{"compound": "AcAs", "space_group": "Fm-3m", "method": "r2SCAN+SOC", "split-off energy Δso [eV]": 0.44, "valence-band spin splitting [meV]": 0.00, "VB spin-splitting coefficient α [eV Å]": 0.00, "spin splitting of the conduction band [meV]": 0.00, "CB spin-splitting coefficient α [eV Å]": 0.00}
{"compound": "TaMnCoAl", "space_group": "F-43m", "method": "r2SCAN+SOC", "split-off energy Δso [eV]": 0.044, "valence-band spin splitting [meV]": 0.00, "spin splitting of the conduction band [meV]": 0.00, "CB spin-splitting coefficient α [eV Å]": 0.12}